DFT results

compound  symmetry  functional  result
Pd3BrCl5  Cm  r²SCAN+rVV10  cell volume (Z = 2) 425.2 Å³
Li$_{3}$Pd$_{2}$Ag$_{4}$Al$_{3}$  I4/mmm  r²SCAN  volume of the conventional unit cell (Z = 2) 356.2 Å³
AgInSO  P2/m  GGA-PBEsol  unit cell volume (Z = 2) 138.1 Å³
H4NI  P4/nmm  r²SCAN+rVV10  cell volume V 158.5 Å³; number of atoms in the cell 12
Ti$_{2}$Ta$_{2}$GeSi  P4mm  r²SCAN  volume of the conventional unit cell 95.14 Å³; number of formula units Z 1
Li$_{2}$Zn$_{3}$  P4$_{1}$32  r²SCAN  unit cell volume (Z = 4) 273.8 Å³
copper(I) bromide-IV  -  PET-MAD-S 1.6+D3(BJ) (machine-learned potential)  cell volume 85.56 Å³; number of atoms in the cell 4
Na$_{6}$Mn$_{2}$FeO$_{6}$  C2/c  PBE+U  volume of the conventional unit cell 829.8 Å³; number of atoms in the cell 60
Na2CaSe2  Pbcn  r²SCAN  cell volume 572.8 Å³; number of atoms in the cell 20; volume per atom 28.64 Å³
LaTlInBiSe4  P2/m  r²SCAN0  cell volume (8 atoms) 247.0 Å³
Pt3PdBi3Sb5  P1  MACE-MPA-0 (machine-learned potential)  unit cell volume (12 atoms) 296.5 Å³; volume per atom 24.71 Å³
La$_{3}$YO$_{6}$  Ia-3  r²SCAN  unit cell volume 1402 Å³; number of atoms in the cell 80; volume per atom 17.52 Å³